{"formula": "TaTi3", "sg": "Imm2", "xc": "r2SCAN meta-GGA", "unit cell volume (8 atoms) [Å³]": 140.5}
{"formula": "Ni2PdZn", "sg": "P4/mmm", "xc": "HSE03", "unit cell volume [Å³]": 52.74, "number of atoms in the cell": 4}
{"formula": "MgO4Zn3", "sg": "Cc", "xc": "r2SCAN meta-GGA", "unit cell volume [Å³]": 379.3, "number of formula units Z": 4}
{"formula": "CuIrSc", "sg": "Cmcm", "xc": "PET-OMAD-S (machine-learned potential)", "unit cell volume (12 atoms) [Å³]": 187.7, "volume per atom [Å³]": 15.64}
{"formula": "beta-MgPd3", "xc": "r2SCAN meta-GGA", "unit cell volume (Z = 1) [Å³]": 60.76}
{"formula": "HfN2Zr", "sg": "P6_3/mmc", "xc": "r2SCAN meta-GGA", "unit cell volume [Å³]": 94.64, "number of formula units Z": 2}
{"formula": "Au4InSbSn2", "sg": "Pmm2", "xc": "PET-OMat-S (machine-learned potential)", "unit cell volume (8 atoms) [Å³]": 181.4, "volume per atom [Å³]": 22.67}
{"formula": "NbNi4Rh", "sg": "F-43m", "xc": "HSE06 hybrid DFT", "unit cell volume [Å³]": 284.8, "number of formula units Z": 4, "volume per atom [Å³]": 11.87}
{"formula": "CaPb2Br6", "sg": "R-3m", "xc": "DFT-LDA", "unit cell volume (hexagonal axes) [Å³]": 856.6, "number of formula units Z": 3}
{"formula": "CGe", "sg": "C2/m", "xc": "r2SCAN+rVV10", "unit cell volume [Å³]": 2571, "number of atoms in the cell": 160}
{"formula": "white tin (Sn)", "xc": "GFN1-xTB (tight binding)", "unit cell volume (4 atoms) [Å³]": 88.94}
{"formula": "Al3As2InN2", "sg": "P3m1", "xc": "HSE06 hybrid DFT", "unit cell volume (8 atoms) [Å³]": 139.8}